{"formula": "Rb3P6N11", "sg": "P4132", "xc": "r2SCAN", "modulus of elasticity in shear [GPa]": 59.1, "Young's modulus [GPa]": 138, "Poisson's coefficient ν": 0.17, "volumetric mass density [g/cm^3]": 3.40, "bulk modulus (K) [GPa]": 69.4, "universal anisotropy index (5G_V/GR + KV/KR − 6)": 0.01}
{"formula": "IrGdBN", "sg": "P4/nmm", "xc": "r2SCAN", "resistivity–mean free path product along the worst axis [×10⁻¹⁶ Ω m²]": 95.0}
{"formula": "C22H18CoN2O10", "sg": "P-1", "xc": "r2SCAN+rVV10", "modulus of elasticity in shear [GPa]": 12.1, "Young's modulus [GPa]": 32.4, "Poisson's coefficient ν": 0.34, "volumetric mass density [g/cm^3]": 1.86, "bulk modulus (K) [GPa]": 19.2, "universal anisotropy index (5G_V/GR + KV/KR − 6)": 23}
{"formula": "C13H17N3O", "sg": "Cc", "xc": "r2SCAN+rVV10", "main component Vzz of the EFG tensor at O [×10²¹ V/m²]": -23.9, "quadrupole asymmetry parameter for oxygen": 0.90, "size of the O NMR quadrupolar coupling CQ [MHz]": 14.8, "highest zero-field quadrupole resonance frequency of the O nuclei [MHz]": 3.97}
{"formula": "Zn4Pt2La3", "sg": "C2/m", "xc": "r2SCAN", "modulus of elasticity in shear [GPa]": 17.7, "Young's modulus [GPa]": 49.3, "Poisson's coefficient ν": 0.39, "volumetric mass density [g/cm^3]": 8.79, "bulk modulus (K) [GPa]": 69.3, "universal anisotropy index (5G_V/GR + KV/KR − 6)": 0.42}
{"formula": "IrNi5Fe6", "sg": "Cmmm", "xc": "r2SCAN", "N(EF) including spin-orbit coupling [per eV per atom]": 0.71, "cohesive energy including spin-orbit coupling [eV/atom]": 4.83}
{"formula": "Al3Ga2SrBa2", "sg": "P63/mmc", "xc": "r2SCAN", "Drude plasma frequency [eV]": 2.91, "rms Fermi velocity ⟨v_F²⟩^(1/2) [×10⁵ m/s]": 4.48, "interconnect figure of merit ρλ [×10⁻¹⁶ Ω m²]": 27.1, "lowest free-carrier plasma energy [eV]": 2.84, "highest plasma frequency ωp in any direction [eV]": 2.95, "ρλ product along the best axis [×10⁻¹⁶ Ω m²]": 26.8}
{"formula": "calcium fluoride", "sg": "Fm-3m", "case": "O on the F site adjacent to Na on the Ca site (OF–NaCa)", "xc": "HSE06", "pair binding energy (isolated defects minus complex) for (Na_{Ca}–O_{F})[-1] formed from Na_{Ca}[-1] + O_{F}[0] [eV]": 0.11, "pair binding energy (isolated defects minus complex) for (Na_{Ca}–O_{F})[-2] formed from Na_{Ca}[-1] + O_{F}[-1] [eV]": -0.95}
{"formula": "Na6OTe2", "sg": "P-3m1", "xc": "SevenNet-l3i5 (machine-learned potential)", "G_VRH [GPa]": 14.52, "Hill-averaged Young's modulus [GPa]": 36.36, "stiffness matrix element C11 [GPa]": 46.34, "stiffness matrix element C12 [GPa]": 14.17, "stiffness matrix element C13 [GPa]": 15.68, "stiffness matrix element C33 [GPa]": 36.86}
{"formula": "Ba3BO3As", "sg": "P63/mmc", "case": "missing As atom (VAs)", "xc": "r2SCAN with HSE06 band edges", "remark": "further charges may be stable", "zero-phonon line energy E_ZPL for capture of an electron by the defect with charge +2 [eV]": 1.45, "Franck–Condon relaxation energy on electron trapping by the +2 charge state [eV]": 0.45, "avg. phonon energy (e⁻ capture at q = +2) [meV]": 29, "lower bound on the HR factor for electron capture at charge +2": 15.3, "classical CC-diagram barrier to nonradiative electron trapping by a defect of charge +2 [eV]": 0.56, "peak photon energy emitted if electron capture by the +2 charge state is radiative [eV]": 1.00}
{"formula": "AlF3", "sg": "Cmcm", "case": "neutral F vacancy, site 4c at 0 0.03 0.25, F-rich", "xc": "r2SCAN", "E_form [eV]": 7.26}
{"formula": "Pb3FeNb2O9", "sg": "P-3m1", "xc": "MACE-MPA-0 (machine-learned potential)", "lowest q = 0 optical phonon frequency ν_opt (minus sign if imaginary) [cm⁻¹]": -119.5}